DFT results

compound	symmetry	theory	electron band mass [m_e]
C6H7AuN4	No. 2	r2SCAN+rVV10	2.90
Mn<sub>3</sub>S<sub>8</sub>Sc<sub>3</sub>	C2/m, monoclinic	r²SCAN	2.00
Ag<sub>2</sub>CaCl<sub>6</sub>Mg	R3, rhombohedral	r²SCAN	0.41
F<sub>6</sub>GeLiTl	P312, trigonal	r2SCAN+SOC	1.05
calcium sulfate	I4<sub>1</sub>/a, tetragonal	r²SCAN	1.40
kesterite copper zinc silicon sulfide	I-4, tetragonal	TASK	0.34
Zn2GeF8	C2/m	r²SCAN	0.49
CdAlRhS4	P4122	r²SCAN	0.94